Simulation summary

formula  symmetry  functional  remark  result
KCeSe4  P4/nbm  GGA-PBEsol  -  unit cell volume (12 atoms) 324.4 Å³
CdLaCuGa2  I-4m2  GGA-PBEsol  -  volume of the unit cell 198.3 Å³; number of atoms in the cell 10; volume per atom 19.83 Å³
CO2  Pa-3  PET-OMAD-S+D3(BJ) (machine-learned potential)  -  volume of the unit cell 176.0 Å³; number of formula units Z 4
Zr2PbC  P63/mmc  r²SCAN  -  conventional cell volume 149.4 Å³; number of formula units Z 2
HfNCl  R-3m  r²SCAN+rVV10  -  unit cell volume (hexagonal axes) 304.6 Å³; number of atoms in the cell 18
cubic barium chloride  -  GGA-PBE  -  volume of the conventional unit cell 403.7 Å³; number of formula units Z 4
Pt3Fe4  R3  r²SCAN+rVV10  -  unit cell volume (hexagonal axes) 285.2 Å³; number of formula units Z 3; volume per atom 13.58 Å³
ilmenite-type manganese metastannate  R-3  r²SCAN+U  -  cell volume V (hexagonal axes, Z = 6) 363.0 Å³
PdFe  Pm-3m  GGA-PBEsol  not the ground state  cell volume 26.95 Å³; number of formula units Z 1
Mg2ZnO3  Immm  PET-OMat-S (machine-learned potential)  -  unit cell volume 117.9 Å³; number of atoms in the cell 12; volume per atom 9.828 Å³
Au4In2Sn  R-3m  r²SCAN  -  unit cell volume (hexagonal axes) 464.5 Å³; number of atoms in the cell 21
CsAg2Br3  Immm  SevenNet-0+D3(BJ) (machine-learned potential)  -  conventional cell volume 378.9 Å³; number of atoms in the cell 12
Au2Al3Zn  Pn-3m  r²SCAN  -  unit-cell volume 217.7 Å³; number of formula units Z 2; volume per atom 18.14 Å³
LiV4Cd3O12  R-3  PBE+U  -  unit-cell volume (hexagonal axes) 663.6 Å³; number of formula units Z 3; volume per atom 11.06 Å³
TiRu6P4  P-6m2  PET-OMAD-S (machine-learned potential)  -  volume of the unit cell 145.6 Å³; number of atoms in the cell 11
Sc3Zn3O  Fd-3m  r²SCAN  -  conventional cell volume 1709 Å³; number of atoms in the cell 112